Calculated properties

[r2SCAN] orthorhombic Pt₂Ho₅Te₂ (space group Cmcm) (remark: 4f moments left out): total magnetic moment = 0.00 μB/formula unit
[r²SCAN+rVV10] monoclinic VNa₂F₅ (space group P2₁/c) (remark: the magnetic order is undecided): magnetic moment = 0.00 μB/formula unit